Computed values

According to r2SCAN, CsPO2F2 [Pnma] has a field gradient Vzz (Cs) of 2.78 ×10²¹ V/m², a field gradient's asymmetry (Cs) of 0.79, a quadrupole coupling size (Cs) of 0.230 MHz, a highest NQR line (Cs) of 0.046 MHz, a field gradient Vzz (P) of -10.4 ×10²¹ V/m² and a field gradient's asymmetry (P) of 0.46.

According to r2SCAN, monoclinic Y$_5$Zr [Cm, monoclinic] has a field gradient Vzz (Zr) of -4.93 ×10²¹ V/m², a field gradient's asymmetry (Zr) of 0.96, a quadrupole coupling size (Zr) of 21.0 MHz and a highest NQR line (Zr) of 5.58 MHz.